Computed values

Compound & Symmetry & Theory & Remark & Result \\
\hline
TiGe2O6 & P321, trigonal & HSE06 & - & cell volume V (Z = 3) 254.3 Å³; volume per atom 9.420 Å³ \\
InAl3As3P & Pm, monoclinic & r2SCAN & - & unit cell volume (8 atoms) 187.7 Å³ \\
NiSb2O4 & P42/mbc & r2SCAN+U & - & unit cell volume 423.4 Å³; number of formula units Z 4 \\
Y2Pd4AlGa3 intermetallic & Amm2, orthorhombic & r2SCAN+rVV10 & - & cell volume V (20 atoms) 361.3 Å³ \\
nickel aluminum silicide NiAlSi & Cmce, orthorhombic & r2SCAN & - & volume of the conventional unit cell (24 atoms) 322.8 Å³; volume per atom 13.45 Å³ \\
Sr3LuHfO5N & Cc & r2SCAN & - & unit cell volume (Z = 4) 673.2 Å³ \\
RhPdO2 delafossite & - & vdW-DF-cx & - & volume of the conventional unit cell (hexagonal axes) 143.7 Å³; number of formula units Z 3; volume per atom 11.97 Å³ \\
lanthanum molybdenum sulfide La3MoS6 & P2/m, monoclinic & r2SCAN+rVV10 & - & conventional cell volume 472.6 Å³; number of formula units Z 2; volume per atom 23.63 Å³ \\
SrLaCuBO5 & P4bm & PBEsol & - & unit cell volume (Z = 2) 220.4 Å³; volume per atom 12.24 Å³ \\
iridium diselenide & Pnma, orthorhombic & vdW-DF2 & - & cell volume (24 atoms) 536.9 Å³ \\
Ba6Mg23 & Fm-3m & r2SCAN & - & unit cell volume (116 atoms) 3521 Å³ \\
Ni3PtGeSi3 & Pm, monoclinic & SevenNet-0 (machine-learned potential) & - & cell volume 106.8 Å³; number of atoms in the cell 8 \\
In4AlN4Sb & R3m, rhombohedral & r2SCAN & - & unit cell volume (hexagonal axes, Z = 3) 531.6 Å³ \\
Ir3Co4 & I4/mmm & PET-OMat-S (machine-learned potential) & - & unit cell volume 175.7 Å³; number of atoms in the cell 14 \\
silver tin fluoride AgSnF5 & C2/c, monoclinic & r2SCAN & - & unit cell volume (Z = 4) 462.0 Å³ \\
NaSrSCl & R3m, rhombohedral & r2SCAN & - & volume of the unit cell (hexagonal axes, 12 atoms) 313.2 Å³; volume per atom 26.10 Å³ \\
rubidium manganese arsenide RbMnAs & P4/nmm, tetragonal & r2SCAN+rVV10 & - & conventional cell volume (Z = 2) 156.3 Å³ \\
AgCo2Al3 intermetallic & P2/m, monoclinic & r2SCAN & - & cell volume 78.55 Å³; number of atoms in the cell 6 \\
Pb2Sn2Se3Te & Amm2, orthorhombic & LDA & - & unit-cell volume 428.2 Å³; number of atoms in the cell 16 \\
La2S3 & C2/m & PBEsol & - & unit cell volume 611.3 Å³; number of formula units Z 4 \\
Cs2AgU3S8 & Cm & r2SCAN+rVV10 & - & volume of the unit cell 899.4 Å³; number of atoms in the cell 28 \\
Dy2O3 & Pnma & r2SCAN & - & cell volume (Z = 4) 254.0 Å³; volume per atom 12.70 Å³ \\
indium gallium aluminum arsenide In3GaAl8As12 & Cm, monoclinic & PBEsol & - & unit-cell volume (Z = 2) 1157 Å³; volume per atom 24.10 Å³ \\
TlYO3 & R-3 & r2SCAN & - & unit cell volume (hexagonal axes, Z = 6) 434.4 Å³ \\
W2ZrS5Te & P3m1, trigonal & optB88-vdW & - & unit-cell volume 188.5 Å³; number of atoms in the cell 9 \\
Ta10NbV intermetallic & C2/m, monoclinic & r2SCAN+rVV10 & - & unit cell volume (Z = 2) 420.4 Å³; volume per atom 17.52 Å³ \\
Hf2MoPd intermetallic & P4/mmm, tetragonal & vdW-DF3-opt1 & - & unit cell volume (Z = 1) 70.64 Å³; volume per atom 17.66 Å³ \\
Sr2OSe & R-3m, rhombohedral & LDA & - & cell volume (hexagonal axes) 263.2 Å³; number of formula units Z 3 \\
Pb3GeO & Imma, orthorhombic & r2SCAN & - & volume of the conventional unit cell 486.9 Å³; number of atoms in the cell 20 \\
cesium palladium selenide Cs2PdSe2 & Immm, orthorhombic & PET-OMat-S (machine-learned potential) & - & unit cell volume 334.7 Å³; number of atoms in the cell 10 \\
rhodium(III) oxide & Ia-3, cubic & r2SCAN & - & cell volume V 872.8 Å³; number of atoms in the cell 80 \\
KBrI6 & R-3m, rhombohedral & PET-OMat-S (machine-learned potential) & doubtful: it relaxed to a cell whose proportions differ from the given one's by over 8% & cell volume (hexagonal axes, 24 atoms) 1239 Å³ \\